Calculated properties

Calculations on Ca2AuZn7 [P-4m2] with r²SCAN yield a 5d-projected electron count per Au site in the occupied bands of 9.8, a centroid of the occupied Au 5d PDOS (EF = 0) of -4.93 eV, a 3d-projected electron count per Zn site in the occupied bands of 10 and a centroid of the occupied Zn 3d PDOS (EF = 0) of -7.49 eV.

With r²SCAN, we obtain for rhombohedral MgInB2O6 [R-3, no. 148] a mean-field estimate of the ordering temperature of 157 K, an asymptotic Curie temperature of 157 K and a magnon bandwidth of 727 meV.